ScGe$_{0.5}$Ga$_{0.5}$ in Cmcm, orthorhombic, random solid solution
functional: r2SCAN
average nearest-neighbor distance d(Sc–Ge): 2.88 Å
average nearest-neighbor distance d(Sc–Ga): 2.89 Å
mean separation between nearest-neighbor germanium atoms: 2.61 Å
average nearest-neighbor distance d(Ge–Ga): 2.55 Å
mean separation between nearest-neighbor gallium atoms: 2.52 Å

Ru$_{0.75}$Ti$_{0.25}$ in P6$_{3}$/mmc, hexagonal, random solid solution
functional: r2SCAN
mean separation between nearest-neighbor ruthenium atoms: 2.71 Å
average nearest-neighbor distance d(Ru–Ti): 2.70 Å
mean separation between nearest-neighbor titanium atoms: 2.91 Å

Ti$_{0.75}$V$_{0.25}$Au$_{4}$ in I4/m, tetragonal, random solid solution
functional: r2SCAN
average nearest-neighbor distance d(Ti–Au): 2.87 Å
average nearest-neighbor distance d(V–Au): 2.88 Å

Ru$_{0.233}$Fe$_{0.767}$Si in Pm$\bar{3}$m, cubic, random solid solution
functional: r2SCAN
average nearest-neighbor distance d(Ru–Si): 2.46 Å
average nearest-neighbor distance d(Fe–Si): 2.39 Å

Co$_{0.25}$Zn$_{0.75}$PtF$_{6}$ in R$\bar{3}$, rhombohedral, random solid solution
functional: r2SCAN+U
average nearest-neighbor distance d(Co–F): 2.02 Å
average nearest-neighbor distance d(Zn–F): 2.02 Å

Ag0.5Cu0.5InSe2 in I-42d, random alloy
functional: r2SCAN+rVV10
average nearest-neighbor distance d(Ag–Se): 2.62 Å
average nearest-neighbor distance d(Cu–Se): 2.42 Å

Zn$_{0.875}$Mg$_{0.125}$V$_{2}$O$_{4}$ in I4$_{1}$/a, tetragonal, random solid solution
functional: r2SCAN+U
average nearest-neighbor distance d(Zn–O): 1.97 Å
average nearest-neighbor distance d(Mg–O): 1.97 Å

Pb$_{0.875}$V$_{0.125}$O in P4/nmm, tetragonal, random solid solution
functional: r2SCAN+rVV10
average nearest-neighbor distance d(Pb–O): 2.32 Å
average nearest-neighbor distance d(V–O): 1.99 Å

V$_{0.75}$Pd$_{0.25}$F$_{3}$ in C2/c, monoclinic, random solid solution
functional: r2SCAN+U
average nearest-neighbor distance d(V–F): 1.92 Å
average nearest-neighbor distance d(Pd–F): 2.12 Å

SrW$_{0.75}$Cr$_{0.25}$O$_{4}$ in I4$_{1}$/a, tetragonal, random solid solution
functional: r2SCAN
average nearest-neighbor distance d(W–O): 1.78 Å
average nearest-neighbor distance d(Cr–O): 1.65 Å

CdGe$_{0.875}$Si$_{0.125}$As$_{2}$ in I$\bar{4}$2d, tetragonal, random solid solution
functional: r2SCAN+rVV10
average nearest-neighbor distance d(Ge–As): 2.43 Å
average nearest-neighbor distance d(Si–As): 2.37 Å

Mg$_{0.375}$Zn$_{0.625}$SiN$_{2}$ in Pna2$_{1}$, orthorhombic, random solid solution
functional: r2SCAN
average nearest-neighbor distance d(Mg–N): 2.08 Å
average nearest-neighbor distance d(Zn–N): 2.05 Å

Ni$_{0.25}$Co$_{0.75}$Ta$_{2}$O$_{6}$ in P4$_{2}$/mnm, tetragonal, random solid solution
functional: r2SCAN+U
average nearest-neighbor distance d(Ni–O): 2.09 Å
average nearest-neighbor distance d(Co–O): 2.11 Å

HfMn0.5Al1.5 in P63/mmc, random alloy
functional: r2SCAN
average nearest-neighbor distance d(Hf–Mn): 3.06 Å
average nearest-neighbor distance d(Hf–Al): 3.06 Å
mean separation between nearest-neighbor manganese atoms: 2.52 Å
average nearest-neighbor distance d(Mn–Al): 2.60 Å
mean separation between nearest-neighbor aluminum atoms: 2.66 Å

Zn0.938Cr0.062O in P63mc, random alloy
functional: r2SCAN
average nearest-neighbor distance d(Zn–O): 1.98 Å
average nearest-neighbor distance d(Cr–O): 1.97 Å

Co$_{0.5}$Zn$_{0.5}$Pt in P4/mmm, tetragonal, random solid solution
functional: r2SCAN
mean separation between nearest-neighbor cobalt atoms: 2.71 Å
average nearest-neighbor distance d(Co–Zn): 2.81 Å
average nearest-neighbor distance d(Co–Pt): 2.66 Å
mean separation between nearest-neighbor zinc atoms: 2.82 Å
average nearest-neighbor distance d(Zn–Pt): 2.66 Å

AgIn$_{0.1}$Ga$_{0.9}$Te$_{2}$ in I$\bar{4}$2d, tetragonal, random solid solution
functional: r2SCAN+rVV10
average nearest-neighbor distance d(In–Te): 2.79 Å
average nearest-neighbor distance d(Ga–Te): 2.63 Å

Fe0.5Ni0.5B in Cmcm, random alloy
functional: r2SCAN
average nearest-neighbor distance d(Fe–B): 2.14 Å
average nearest-neighbor distance d(Ni–B): 2.15 Å

CrNbGaC in P6$_{3}$/mmc, hexagonal, random solid solution
functional: r2SCAN
average nearest-neighbor distance d(Cr–C): 2.04 Å
average nearest-neighbor distance d(Nb–C): 2.16 Å